compound  symmetry  method  result
Co3ZnGa3  Pmmm  r2SCAN  unit cell volume 90.30 Å³; number of formula units Z 1; volume per atom 12.90 Å³
SrNbO2  R-3m  PBEsol  unit cell volume (hexagonal axes, 12 atoms) 152.8 Å³
wurtzite LiCl  -  LDA  unit cell volume 77.50 Å³; number of formula units Z 2
Ga3Al5Sb3As5  Cm  PBE  unit cell volume (32 atoms) 832.1 Å³
KMnO4  I41/a  r2SCAN+U  unit cell volume 379.0 Å³; number of formula units Z 4
CdAlSbTe  R3m  r2SCAN+rVV10  unit cell volume (hexagonal axes, 12 atoms) 378.7 Å³; volume per atom 31.56 Å³
Hg3As2Cl2  P-1  HSE06+D3  unit cell volume (Z = 1) 207.3 Å³
Cs2InGaF6  R3  r2SCAN+rVV10  unit cell volume (hexagonal axes) 597.3 Å³; number of formula units Z 3; volume per atom 19.91 Å³
SrPbF4  P4/mmm  PBEsol  unit cell volume (Z = 1) 98.82 Å³; volume per atom 16.47 Å³
Cs5F4Cl  C2/m  HSE06  unit cell volume (Z = 2) 619.4 Å³; volume per atom 30.97 Å³
CoNi3Cu2  P3m1  PBEsol  unit cell volume 63.99 Å³; number of formula units Z 1
RbScGeCl6  P312  r2SCAN  unit cell volume (Z = 1) 283.8 Å³
BeCd3S2Te2  R3m  HISS  unit cell volume (hexagonal axes, Z = 3) 637.9 Å³
Hf2N2O  Cm  PBEsol  unit cell volume 348.7 Å³; number of atoms in the cell 30
Ti5In  Cmmm  r2SCAN  unit cell volume 216.4 Å³; number of formula units Z 2
Nb3Al5As  C2  PBEsol  unit cell volume (Z = 2) 291.8 Å³